formula  method  remark  result
AlSb0.1875As0.8125–Al0.4375In0.5625As heterointerface (substrate: AlSb0.1875As0.8125(001))  HSE06+SOC  -  hole barrier from the first layer into the second -0.118 eV; theoretical first layer's gap 1.649 eV; theoretical second layer's gap 1.337 eV
Cd0.75Mg0.25Se0.6875Te0.3125–GaSb heterointerface (substrate: GaSb(110))  HSE06+SOC  -  hole barrier from the first layer into the second -1.231 eV; theoretical first layer's gap 1.529 eV; theoretical second layer's gap 0.593 eV
β-Al0.5In0.25Ga1.25O3–β-Ga1.75Al0.25O3 heterointerface (substrate: β-Ga2O3(001))  a dielectric-dependent hybrid+SOC  this method failed a lab check: barrier for holes  hole barrier from the first layer into the second 0.076 eV
Ga0.6875In0.3125As–Ga0.5In0.5P heterointerface (substrate: AlP0.625Sb0.375(001))  HSE06+SOC  -  hole barrier from the first layer into the second 0.482 eV; theoretical first layer's gap 0.834 eV; theoretical second layer's gap 1.788 eV
InP–Mg0.625Hg0.375S heterointerface (substrate: InP(110))  HSE06+SOC  -  hole barrier from the first layer into the second 0.911 eV; theoretical first layer's gap 1.384 eV; theoretical second layer's gap 2.179 eV
NaNbO3–LaSc0.75Al0.25O3 heterointerface (substrate: NaNbO3(001))  a dielectric-dependent hybrid+SOC  -  hole barrier from the first layer into the second -0.208 eV; theoretical first layer's gap 3.531 eV; theoretical second layer's gap 6.272 eV
Ba0.5Sr0.5ZrO3/BaHf0.75Sn0.25O3 on BaHf0.75Sn0.25O3(001)  a dielectric-dependent hybrid+SOC  -  hole barrier from the first layer into the second -0.004 eV; theoretical first layer's gap 5.494 eV; theoretical second layer's gap 5.987 eV
In0.25Ga0.75P0.4375Sb0.5625–InP heterointerface (substrate: InP(001))  HSE06+SOC  -  hole barrier from the first layer into the second 0.786 eV; theoretical first layer's gap 0.853 eV; theoretical second layer's gap 1.384 eV
Al0.9375In0.0625N–Ga0.5Al0.5N heterointerface (substrate: GaN(0001))  HSE06+SOC  this method failed a lab check: barrier for holes  hole barrier from the first layer into the second -0.207 eV
Zn0.875Cd0.125O–Zn0.8125Mg0.1875O heterointerface (substrate: ZnO(10−10))  HSE06+SOC  this method failed a lab check: barrier for holes  hole barrier from the first layer into the second 0.203 eV
BiLuO3/SrSnO3 on SrSnO3(001)  a dielectric-dependent hybrid+SOC  -  hole barrier from the first layer into the second 1.610 eV; theoretical first layer's gap 3.557 eV; theoretical second layer's gap 4.281 eV
BaGe0.5Sn0.5O3–Na0.5K0.5TaO3 heterointerface (substrate: SrTiO3(001))  a dielectric-dependent hybrid+SOC  -  hole barrier from the first layer into the second 0.050 eV; theoretical first layer's gap 2.625 eV; theoretical second layer's gap 4.009 eV